Computed values

Crystal; Theory; Remark; RPA energy of the ferromagnetic state relative to the most stable antiparallel order [meV per magnetic atom]
CrNaSi2O6 pyroxene; derived from the RPA on the spins' coupling (on r²SCAN+U's orbitals); too small to rank the orders; -0.1